Computed values

## hexagonal Cu6 O5 Rb4 (No. 176)
r2SCAN+U results
E<sub>f</sub>: -0.99 eV per atom

## cubic Bi2 C1 La6 N1 (No. 225)
r2SCAN+rVV10 results
E<sub>f</sub>: -0.92 eV per atom

## tetragonal Fe1 Hf2 Ni9 (No. 123)
SOGGA results
remark: doubtful: it includes the strain energy of another functional's geometry
E<sub>f</sub>: -0.36 eV per atom

## monoclinic O2 Sb1 (No. 12)
PBEsol results
remark: doubtful: it includes the strain energy of another functional's geometry
E<sub>f</sub>: -0.86 eV per atom
measured: Sb2O4 (phase not stated): formation enthalpy -907.5 kJ/mol (298 K)

## monoclinic Ba2 Bi1 O6 Ta1 (No. 12)
OFR2 results
E<sub>f</sub>: -2.65 eV per atom

## YMg2Ga4 (C2/c)
r²SCAN results
E<sub>f</sub>: -0.39 eV per atom

## Pd3Ag2Bi (Cmmm)
r²SCAN results
E<sub>f</sub>: -0.14 eV per atom

## tetragonal Al4 Ca1 Pd8 (No. 139)
r²SCAN results
E<sub>f</sub>: -0.78 eV per atom

## monoclinic Ga2 Mg2 O9 Ti2 (No. 9), without spin polarization
r2SCAN+U results
E<sub>f</sub>: -2.86 eV per atom

## Ca(N3)2 (Fddd)
r²SCAN results
E<sub>f</sub>: -0.20 eV per atom
measured: formation enthalpy 3.5 kcal/mol (298 K)

## trigonal Ca1 S3 Sn2 (No. 164)
RPA@r2SCAN results
E<sub>f</sub>: -1.11 eV per atom

## tetrahedral LiFeO<sub>2</sub>
r2SCAN+U results
E<sub>f</sub>: -1.94 eV per atom
measured: LiFeO2 (cubic, Fm-3m): formation enthalpy -769 kJ/mol (298 K)